Within r2SCAN, Zr5Sb (Cmmm, No. 65) is found to have a unit cell volume of 271.8 Å³ and a number of formula units Z of 2.
Tl3Bi3UTe8 (R-3m, No. 166) was studied in r2SCAN+rVV10, where its volume of the unit cell (hexagonal axes) equals 1645 Å³, its number of formula units Z equals 3 and its volume per atom equals 36.56 Å³.
Within PBEsol, MgC2 (I4/mmm, No. 139) is found to have a unit cell volume of 71.98 Å³ and a number of atoms in the cell of 6.
Ag7Ni3 (C2/m, No. 12) was studied in r2SCAN, where its cell volume V equals 303.8 Å³ and its number of formula units Z equals 2.
Within MACE-MPA-0 (machine-learned potential), AgAl7 (R-3m, No. 166) is found to have a cell volume V (hexagonal axes, Z = 3) of 398.4 Å³.
Within HSE06+D3, MgTe (F-43m) is found to have a volume of the unit cell (8 atoms) of 256.7 Å³.
TiZn (Fd-3m, No. 227) was studied in r2SCAN, where its unit cell volume equals 252.6 Å³, its number of formula units Z equals 8 and its volume per atom equals 15.79 Å³.
MnCr2I6 (Pnnm) was studied in r2SCAN+U+rVV10, where its conventional cell volume (18 atoms) equals 608.2 Å³.